[r2SCAN meta-GGA] pyrite-type GeN2(110) surface [No. 205], N-terminated, with Ge2N2 beneath, from the bulk band edges: valence band maximum below the vacuum level = 6.02 eV